With r²SCAN, we obtain for Lu$_{13}$Pd$_{6}$ [Im-3, no. 204] a density of 10.24 g/cm³, an energy above competing phases of 124 meV/atom, a cohesive energy of 4.76 eV/atom and a states at Fermi level of 0.94 per eV per atom.
With GGA-PBE, we obtain for BaCa$_{3}$Cu [Cmcm, no. 63] a density of 2.73 g/cm³, a cohesive energy of 2.28 eV/atom and a states at Fermi level of 0.84 per eV per atom.
With r²SCAN, we obtain for SiO$_{2}$N [I4$_{1}$/amd, no. 141] a density of 1.99 g/cm³, an energy above competing phases of 13 meV/atom and a cohesive energy of 6.04 eV/atom.
With r²SCAN, we obtain for Li$_{2}$Ca$_{2}$(CO$_{3}$)$_{3}$ [R32, no. 155] a density of 2.35 g/cm³ and a cohesive energy of 5.72 eV/atom.
Calculations on CaYO(BO$_{3}$) [Pnma, no. 62] with r²SCAN yield a density of 3.77 g/cm³, an energy above competing phases of -8 meV/atom and a cohesive energy of 6.78 eV/atom.
Calculations on Rh$_{6}$Be$_{2}$Al$_{5}$ [R-3m, no. 166] with r²SCAN yield a density of 7.74 g/cm³, a cohesive energy of 5.39 eV/atom and a states at Fermi level of 0.30 per eV per atom.
Calculations on Zr5SiBi3 [P63/mcm] with r²SCAN+rVV10 yield a density of 9.37 g/cm³, an energy above competing phases of -5 meV/atom, a cohesive energy of 5.35 eV/atom and a states at Fermi level of 0.45 per eV per atom.
With r²SCAN+rVV10, we obtain for K$_{3}$Pd$_{3}$H$_{7}$ [Pmmm, no. 47] a density of 4.30 g/cm³, an energy above competing phases of 42 meV/atom, a cohesive energy of 2.75 eV/atom and a states at Fermi level of 0.10 per eV per atom.
With GGA-PBEsol, we obtain for TiTaB$_{2}$ [P4/mmm, no. 123] a density of 8.972 g/cm³, a mean distance to the nearest neighbour of 2.261 Å, a lattice constant a of 3.201 Å, a lattice constant c of 4.523 Å and a mean distance from the B site to its 6 nearest neighbours of 2.263 Å.
Calculations on CsAgNd2Te4 [Cmcm] with GGA-PBE yield a density of 5.83 g/cm³ and an energy above competing phases of 11 meV/atom.
With r²SCAN, we obtain for Ta$_{3}$MoC$_{4}$ [R-3m, no. 166] a density of 12.80 g/cm³, an energy above competing phases of 132 meV/atom, a cohesive energy of 7.92 eV/atom and a states at Fermi level of 0.50 per eV per atom.
With GGA-PBE, we obtain for Cs$_{2}$SnO$_{2}$S [Cmcm, no. 63] a density of 4.78 g/cm³, an energy above competing phases of 4 meV/atom and a cohesive energy of 3.73 eV/atom.